W3Co2Al3 (#189) by EAM (force field) => conventional cell volume 128.3 Å³, number of atoms in the cell 8
Ir4Ge3B (#6) by r2SCAN => conventional cell volume 114.5 Å³, number of formula units Z 1, volume per atom 14.31 Å³
MgZnTe2 (#156) by PET-OMAD-S+D3(BJ) (machine-learned potential) => conventional cell volume 117.7 Å³, number of atoms in the cell 4
Ag2Cu (#140) by HSE06 => conventional cell volume (Z = 4) 195.7 Å³, volume per atom 16.31 Å³
Sn4Ge3C (#215) by GFN1-xTB (tight binding) => conventional cell volume (Z = 1) 192.4 Å³
B2 NiMn by PBE => conventional cell volume (Z = 1) 24.87 Å³
BiGaSeO6 (P312) by PBEsol => conventional cell volume 108.6 Å³, number of formula units Z 1
Na2CuFeO4 (#10) by HSE06 => conventional cell volume (8 atoms) 86.88 Å³, volume per atom 10.86 Å³
HfTa3Mn2Au18 (I4mm) by PET-OMat-S (machine-learned potential) => conventional cell volume (Z = 2) 864.9 Å³
AuSe2 (P21/m) by HSE06 => conventional cell volume (12 atoms) 299.6 Å³
BaNb3O8 (#11) by SevenNet-0 (machine-learned potential) => conventional cell volume 381.7 Å³, number of formula units Z 2
InGa3AlP5 (#160) by r2SCAN => conventional cell volume (hexagonal axes) 641.4 Å³, number of formula units Z 3
Ag2BiSbO6 (R3) by LDA => conventional cell volume (hexagonal axes, Z = 3) 401.9 Å³
KMnS2 (#15) by r2SCAN => conventional cell volume (16 atoms) 430.9 Å³
Mg3N (#182) by MACE-MPA-0 (machine-learned potential) => conventional cell volume 124.8 Å³, number of atoms in the cell 8, volume per atom 15.61 Å³
GeBiSbSe4 (#160) by rev-vdW-DF2 => conventional cell volume (hexagonal axes) 558.1 Å³, number of formula units Z 3